At the optB86b-vdW level, Mg2NbPd3 (P4/mmm) shows a conventional cell volume of 94.73 Å³ and a number of atoms in the cell of 6. According to PBE+D3(BJ), lithium metaarsenite (R-3m, no. 166) has a conventional cell volume (hexagonal axes) of 126.9 Å³, a number of atoms in the cell of 12 and a volume per atom of 10.58 Å³. According to HSE06+D3, B2S2O9 (C2, no. 5) has a conventional cell volume of 281.2 Å³ and a number of formula units Z of 2. At the PET-OMat-S (machine-learned potential) level, PbSnGe2 (Pmm2, no. 25) shows a conventional cell volume of 101.5 Å³ and a number of atoms in the cell of 4.